Computed values

Formula & Space group & System & Functional & Remark & Result \\
\hline
FePS & #14 & T = 600 K & DFT (r2SCAN) & - & lattice thermal conductivity (a) 28 W/(m K); lattice thermal conductivity (b) 29 W/(m K); lattice thermal conductivity (c) 30 W/(m K) \\
(100) TmNiB4 surface & #55 & outermost layer B, subsurface TmNiB2, B, B and TmNiB & DFT (r2SCAN) & - & tensile surface stress averaged over directions 1.6 N/m \\
MgHgCd2Se4 & I-42m & Ho on Hg's site, in the growth that favours it most & r2SCAN+rVV10 with HSE06 band edges & - & formation energy with Fermi level at valence band top (charge +1) -0.10 eV; formation energy with Fermi level at valence band top (charge 0) 1.49 eV \\
ScS(100)/ZnIn2Se4(100) & - & - & r2SCAN+rVV10 & this method failed a lab check: work of separation & work of separation 0.70 J/m² \\
NbMnRuZn & F-43m & - & DFT (r2SCAN) & - & log moment slope with log volume 0.97; hydrostatic bulk modulus 169 GPa \\
CaAuZn2Sn & #107 & - & DFT (r2SCAN) & - & colour CIELAB (L*) 79; colour CIELAB (a*) 1; colour CIELAB (b*) -1; colour CIELAB (C*) 2 \\
PuNBr & P4/nmm & - & r2SCAN+rVV10 & - & volume 20 Å³ per atom \\
ordered Sc0.75Al0.25N & #139 & at a pressure of 5 GPa & HSE12s & - & calculated smallest direct gap 1.538 eV \\
Cs2KOBr & #123 & - & SevenNet-l3i5 (machine-learned potential) & without LO-TO splitting & highest zone-center phonon 221 cm⁻¹ \\
GdOF & R-3m & at 600 K & DFT (r2SCAN) & - & lattice thermal conductivity (a) 3.9 W/(m K); lattice thermal conductivity (b) 3.9 W/(m K); lattice thermal conductivity (c) 2.5 W/(m K) \\
HgZnSi2O6 & #156 & - & mBJ & - & electron effective mass 0.29 electron masses \\
CuCdCr4Se8 & #216 & - & hybrid DFT (HSE06) & - & calculated band gap 0.0 eV \\
monolayer InSe/TaS2 & - & - & r2SCAN+rVV10 with HSE06 band edges & this method failed a lab check: a barrier's change between two contacts, against spectra & electron barrier 1.775 eV; hole barrier 0.637 eV \\
MgSiAs2(101)/ZnSe(110) heterostructure & - & - & r2SCAN+rVV10 with HSE06 band edges & - & valence offset (film less substrate) 1.01 eV; conduction offset (film less substrate) 0.427 eV \\
MnIr3 & I4/mmm & - & DFT (r2SCAN) & - & reflectance (450 nm) 67 %; reflectance (550 nm) 68 %; reflectance (633 nm) 68 %; reflectance (650 nm) 69 % \\
ordered Sn0.25Si0.25Ge0.5 & #156 & under uniaxial strain of +1.5% in the [1-100] direction & DFT (PBEsol) & - & lowest optical phonon at the zone centre (negative if imaginary) 33.02 cm⁻¹ \\